{"formula": "Zr6Ru5Zn", "sg": "Immm", "xc": "r²SCAN", "unit-cell volume (24 atoms) [Å³]": 420.2}
{"formula": "tetragonal Ga2 Ge3 Ru3", "sg": "P-4n2", "xc": "r²SCAN", "volume of the unit cell (32 atoms) [Å³]": 475.2}
{"formula": "triclinic As1 Ge2 P2 Sb1 Zn2", "sg": "P1", "xc": "r²SCAN", "unit cell volume (8 atoms) [Å³]": 179.8, "volume per atom [Å³]": 22.48}
{"formula": "cubic Cs2 I6 Sn1", "sg": "Fm-3m", "xc": "WC", "cell volume V [Å³]": 1473, "number of formula units Z": 4}
{"formula": "hexagonal S1 Ti1", "sg": "P-6m2", "xc": "SevenNet-0 (machine-learned potential)", "volume of the conventional unit cell [Å³]": 29.60, "number of formula units Z": 1, "volume per atom [Å³]": 14.80}
{"formula": "orthorhombic O3 Sn1 Sr1", "sg": "Imma", "xc": "GGA-PBE", "cell volume [Å³]": 273.8, "number of atoms in the cell": 20}
{"formula": "GaNb3N4", "sg": "Pm-3m", "xc": "GGA-PBEsol", "volume of the unit cell (Z = 1) [Å³]": 84.16}
{"formula": "spinel Zr3N4", "xc": "GGA-PBEsol", "unit-cell volume (56 atoms) [Å³]": 748.9, "volume per atom [Å³]": 13.37}